Computed values

formula, space group, system, theory, remark, me* [m0]
LiTl₂GaF₆, P-3m1, -, TASK, -, 0.64
1T-HfSe₂, -, "ε_[0001] = +3%, uniaxial", GLLB-SC, -, 0.51
Cs2YbBrCl3, I4mm, -, r²SCAN+rVV10, -, 0.41
ordered Ga₁.₅In₀.₅S₃, R3, -, r²SCAN+D3(BJ), -, 0.10
FrLiCdPo₂, I-4m2, -, r²SCAN+rVV10, -, 0.11
ordered Mg₀.₇₅Hg₀.₂₅O, C2/m, -, DFT (LDA), -, 0.25
BaSnH₂Cl₈, P-1, -, r²SCAN+rVV10, -, 0.99
Cs4Au2AsP, Amm2, -, DFT (LDA), doubtful, 0.44
K₂PbSnO₄, Pmn2₁, -, DFT-r2SCAN, -, 0.72
K₃Ag₃CdBr₈, R-3m, -, r²SCAN+rVV10, -, 0.37
Na₄H₄TeSSe₂, Cm, -, optPBE-vdW, -, 0.30
BaSiTe₃, P-1, -, r²SCAN+rVV10, -, 1.00
Mg₂Pb₅S₅Se₂, R3m, -, BEEF-vdW, -, 0.32
KGaS₂, C2, -, DFT-HSE06, -, 0.36
Ba₂InAlTe₅, Cmc2₁, -, r²SCAN+rVV10, -, 0.81
KCdCl₂Br, P4/mmm, -, DFT-PBEsol, -, 0.21